Calculated properties

W2MoSe6 [P-6m2] / r²SCAN+rVV10 / nearest neighbours (Mo–Se): 2.53 Å / nearest neighbours (W–Se): 2.53 Å
ScVCu4Al2 [I41/amd] / r²SCAN / nearest neighbours (V–Cu): 2.57 Å / nearest neighbours (Cu–Al): 2.59 Å / nearest neighbours (Sc–Cu): 2.66 Å
Sc3CBi [Cmmm] / r²SCAN / nearest neighbours (Sc–C): 2.25 Å / nearest neighbours (Sc–Bi): 3.17 Å
Ta7Mo5 [Cmmm] / r²SCAN / nearest neighbours (Ta–Mo): 2.76 Å / nearest neighbours (Mo–Mo): 2.77 Å / nearest neighbours (Ta–Ta): 2.84 Å